| compound | symmetry | functional | result |
|---|---|---|---|
| beta-lithium orthotantalate | - | r²SCAN | volume of the unit cell 594.8 Å³; number of atoms in the cell 64 |
| Zr2Mo | P-3m1, no. 164 | r2SCAN+D4 | volume of the unit cell 59.43 Å³; number of formula units Z 1 |
| CaCoC2 | Amm2, no. 38 | r²SCAN | volume of the unit cell 100.5 Å³; number of formula units Z 2 |
| CuAu-I ordered InGaAs2 | P-4m2, no. 115 | GGA-PBEsol | volume of the unit cell 101.5 Å³; number of atoms in the cell 4 |